Simulation summary

crystal  symmetry  system  theory  remark  surface energy [J/m²]
AlAgZr(112̄0) slab  P6̄m2  11.2 Å thick layer  MS-B86bl  doubtful: it includes the strain energy of another functional's geometry  1.6